Calculated properties

Formula & Space group & Theory & Magnetic moment [μB per formula unit] \\
\hline
Be$_3$V$_2$Si & No. 194 & r²SCAN & 0.00 \\